Sr2NF (space group Fd-3m), N vacancy
functional: r²SCAN with HSE06 band edges
unpaired electron count at charge +3: 0.00
unpaired electron count at charge +2: 1
unpaired electron count at charge +1: 0.00

CuGaOS (space group P21/c), Ga vacancy
functional: r²SCAN with HSE06 band edges
remark: further charges may be stable
unpaired electron count at charge -2: 1
unpaired electron count at charge -3: 0.00

O3SnTi (space group No. 11), Ti self-interstitial (Ti_{i})
functional: r²SCAN+rVV10 with HSE06 band edges
remark: further charges may be stable
unpaired electron count at charge +4: 0.00
unpaired electron count at charge +3: 1
unpaired electron count at charge +2: 0.00
unpaired electron count at charge +1: 1

RbLiMoO4 (space group Cc), Ni on Li's site
functional: r²SCAN with HSE06 band edges
unpaired electron count at charge +2: 3
unpaired electron count at charge +1: 2
unpaired electron count at charge 0: 1
unpaired electron count at charge -1: 0.00

BeGeN2 (space group No. 33), vacant N site (Va_{N}), site 4a at 0.07 0.12 0.37
functional: r²SCAN with HSE06 band edges
remark: further charges may be stable
unpaired electron count at charge +1: 0.00
unpaired electron count at charge 0: 1
unpaired electron count at charge -1: 0.00

chalcopyrite As2MgSn (space group No. 122), Sn on the Mg site (Sn_{Mg})
functional: r²SCAN+rVV10 with HSE06 band edges
unpaired electron count at charge +2: 0.00
unpaired electron count at charge +1: 1
unpaired electron count at charge 0: 0.00

monoclinic Dy2O3 (space group No. 12), O self-interstitial (O_{i})
functional: r²SCAN with HSE06 band edges
remark: further charges may be stable
unpaired electron count at charge +1: 1
unpaired electron count at charge 0: 0.00
unpaired electron count at charge -2: 0.00

AgInMg2S4 (space group No. 121), Mg on the Ag site (Mg_{Ag})
functional: r²SCAN with HSE06 band edges
remark: further charges may be stable
unpaired electron count at charge +1: 0.00
unpaired electron count at charge 0: 1

ordered Mg0.25Cd0.25Zn0.5Te (space group No. 121), vacant Mg site (Va_{Mg})
functional: r²SCAN+rVV10 with HSE06 band edges
remark: further charges may be stable
unpaired electron count at charge +2: 0.00
unpaired electron count at charge 0: 0.00
unpaired electron count at charge -1: 1
unpaired electron count at charge -2: 0.00

rhombohedral BiI3 (space group No. 148), Sn substitutional on Bi (Sn_{Bi})
functional: r²SCAN+rVV10 with HSE06 band edges
unpaired electron count at charge +1: 0.00
unpaired electron count at charge 0: 1
unpaired electron count at charge -1: 0.00

Ba2TiO4 (space group P21/c), interstitial Ti
functional: r²SCAN with HSE06 band edges
unpaired electron count at charge +4: 0.00
unpaired electron count at charge +3: 1
unpaired electron count at charge +2: 2

BaSrMgSi2O7 (space group P21), O vacancy, site 2a at 0.24 0.69 0.13
functional: r²SCAN with HSE06 band edges
remark: further charges may be stable
unpaired electron count at charge +2: 0.00
unpaired electron count at charge +1: 1
unpaired electron count at charge 0: 0.00

orthorhombic Ba2O4Si, Ni substitutional on Si (Ni_{Si})
functional: r²SCAN with HSE06 band edges
unpaired electron count at charge +2: 0.00
unpaired electron count at charge -1: 3
unpaired electron count at charge -2: 2
unpaired electron count at charge -3: 1
unpaired electron count at charge -4: 0.00

SrSc2(SeO3)4 (space group P-1), O vacancy, site 2i at 0.15 0.65 0.9
functional: r²SCAN with HSE06 band edges
remark: further charges may be stable
unpaired electron count at charge +2: 0.00
unpaired electron count at charge +1: 1
unpaired electron count at charge 0: 0.00

Al5As3S3 (space group Pmm2), N on S's site, site 2h at 0.5 0.34 0.27
functional: r²SCAN with HSE06 band edges
remark: further charges may be stable
unpaired electron count at charge 0: 1
unpaired electron count at charge -1: 0.00

ordered In0.5Al0.5Sb (space group No. 160), Sb self-interstitial (Sb_{i})
functional: r²SCAN+rVV10 with HSE06 band edges
unpaired electron count at charge +1: 0.00
unpaired electron count at charge 0: 1
unpaired electron count at charge -1: 0.00